Simulation summary

Q: What does DFT (r2SCAN) give for a sheet of CaThI6 in C2/m (2 layers)?
A: The conduction band minimum below the vacuum level is 3.5 eV.

Task: estimate the HSE06+D3(BJ) result for an ultrathin sheet of ordered PtS0.5Se1.5 in Cm (layer number N = 1) (remark: doubtful: this k-mesh is coarse for a metal).
Answer: conduction band minimum below the vacuum level 4.4 eV

Q: What does HISS give for the (001) surface of CaMgF4 in C2/c (7.8 Å film)?
A: The conduction band minimum below the vacuum level is 0.9 eV.

Task: estimate the DFT (r2SCAN) result for the (001) surface of Hf3GeO8 in I-42m (ending in 2 O over HfGe, from the bulk band edges).
Answer: conduction band minimum below the vacuum level 2.8 eV

Task: estimate the r²SCAN+rVV10 result for the (001) face of Ag2Ga2Te3Se in C2 (top layer Ag, then Te, from the bulk band edges).
Answer: conduction band minimum below the vacuum level 4.3 eV

Task: estimate the hybrid DFT (HSE06) result for the (010) surface of Ba3SrRu2O9 in C2/c (ending in 2 Ba (out of Ba2Ru2) over 2 O, 2 O, 2 Ru (out of Ba2Ru2) and 4 O, from the bulk band edges).
Answer: conduction band minimum below the vacuum level 1.5 eV

Q: What does hybrid DFT (HSE06) give for the (101) face of Sn2Se3 in Pnma (top layer Sn, then half a plane of Se and Se, from the bulk band edges)?
A: The conduction band minimum below the vacuum level is 4.2 eV.

Q: What does DFT (r2SCAN) give for the (111) surface of LiSCN in Pnma (ending in half a plane of N over C, from the bulk band edges)?
A: The conduction band minimum below the vacuum level is 2.2 eV.

Task: estimate the hybrid DFT (HSE06) result for the (30-1) face of PrHo3S6 in P2_1/m (top layer S, then 2 S, from the bulk band edges) (remark: 4f levels left out).
Answer: conduction band minimum below the vacuum level 4.9 eV

Q: What does r²SCAN+rVV10 give for the (001) face of BaCaMnTe3 in Cmcm (top layer half a plane of Ca, then Te, from the bulk band edges)?
A: The conduction band minimum below the vacuum level is 2.9 eV.

Experimentally, BaTiO3 (phase not stated) has a surface electron affinity of 3.82 eV (conduction band minimum relative to vacuum).
Q: What does hybrid DFT (HSE06) give for the (001) face of BaTiO3 in C222_1 (top layer O (out of BaO3), then Ti, from the bulk band edges)?
A: The conduction band minimum below the vacuum level is 5.5 eV.

Q: What does r²SCAN+rVV10 give for the (100) face of BaAg2SiSe4 in I-42m (top layer 2 Se, then BaAg2Si, from the bulk band edges)?
A: The conduction band minimum below the vacuum level is 4.1 eV.

Task: estimate the revTPSS result for an ultrathin sheet of InSe.
Answer: conduction band minimum below the vacuum level 4.3 eV

Q: What does hybrid DFT (HSE06) give for the (100) face of BaCrS2 in P4/nmm (6.8 Å thick) (remark: doubtful)?
A: The conduction band minimum below the vacuum level is 2.9 eV.

Task: estimate the hybrid DFT (HSE06) result for the (-111) face of C26H36Cd2N2S6 in P-1 (top layer H (out of HS), then H, C (out of CH), half a plane of H, H (out of CH), H2S, C, S (out of HS) and CdNH2, from the bulk band edges).
Answer: conduction band minimum below the vacuum level 1.6 eV

Q: What does hybrid DFT (HSE06) give for the (101) face of MgSn2O3 in Pnma (top layer Sn (out of SnO), then O (out of Sn2O), Sn, O, Mg, O, 2 Sn (out of Sn2O), O (out of SnO) and O, from the bulk band edges)?
A: The conduction band minimum below the vacuum level is 3.5 eV.

Task: estimate the hybrid DFT (HSE06) result for the (001) face of BaZnCl4 in Pbcn (3.4 Å thick).
Answer: conduction band minimum below the vacuum level 2.4 eV

Q: What does DFT (r2SCAN) give for the (102) face of Egyptian blue (CaCuSi4O10) (top layer O, then O and Cu, from the bulk band edges)?
A: The conduction band minimum below the vacuum level is 4.4 eV.

Q: What does r²SCAN+D3(BJ) give for an ultrathin sheet of Pd2GeO6 in C2/m (layer number N = 1)?
A: The conduction band minimum below the vacuum level is 6.4 eV.

Q: What does DFT-PBEsol give for the (010) face of Sc2Ag2SnS6 in C2/m (16.7 Å thick)?
A: The conduction band minimum below the vacuum level is 4.5 eV.

Q: What does hybrid DFT (HSE06) give for the (210) surface of Pr2TiO5 in Pnma (ending in 3 O over 2 O, from the bulk band edges) (remark: 4f levels left out)?
A: The conduction band minimum below the vacuum level is 1.7 eV.

Q: What does DFT (r2SCAN) give for the (010) surface of Mg14CdZnO16 in Pmmm (ending in Mg4O4 over Mg3ZnO4, from the bulk band edges)?
A: The conduction band minimum below the vacuum level is 0.8 eV.

Task: estimate the DFT (r2SCAN) result for the (001) face of AgVTeO5 in P2_1/c (top layer half a plane of O, then Te, Ag, O, O, O, V, half a plane of O and 2 O, from the bulk band edges).
Answer: conduction band minimum below the vacuum level 3.2 eV

Task: estimate the DFT (r2SCAN) result for the (011) surface of BaZn2O3 in Immm (ending in half a plane of Ba over O, from the bulk band edges).
Answer: conduction band minimum below the vacuum level 1.0 eV

Q: What does TASK give for a sheet of Te2O3F2 in P-1 (1 layer)?
A: The conduction band minimum below the vacuum level is 2.7 eV.

Q: What does hybrid DFT (HSE06) give for the (110) face of Ba4Ga4SnSe12 in P-42_1c (top layer Se, then Ga, Se and Se, from the bulk band edges)?
A: The conduction band minimum below the vacuum level is 3.6 eV.

Task: estimate the hybrid DFT (HSE06) result for the (01-12) surface of Nb2O3 in R-3 (ending in NbO (out of NbO2) over O (out of NbO2) and NbO, from the bulk band edges).
Answer: conduction band minimum below the vacuum level 2.9 eV

Task: estimate the DFT (r2SCAN) result for the (10-11) face of corundum-type In2S3 (top layer S, then In, from the bulk band edges).
Answer: conduction band minimum below the vacuum level 5.8 eV

Q: What does hybrid DFT (HSE06) give for the (010) face of BaCu2SnSe4 in Ama2 (top layer Se, then Sn, from the bulk band edges)?
A: The conduction band minimum below the vacuum level is 4.3 eV.

Task: estimate the HISS result for the (001) surface of TlIO4 in I41/a (12.6 Å film).
Answer: conduction band minimum below the vacuum level 4.3 eV

Q: What does r²SCAN+rVV10 give for the (110) face of HgCd2S3 in Cmc2_1 (top layer HgCdS2, then Cd2S2, from the bulk band edges)?
A: The conduction band minimum below the vacuum level is 5.0 eV.

Task: estimate the hybrid DFT (HSE06) result for the (010) surface of C11H18CdO10 in P-1 (ending in 4 H (out of H4O) over H, CHO, O (out of H4O) and H, from the bulk band edges).
Answer: conduction band minimum below the vacuum level 1.2 eV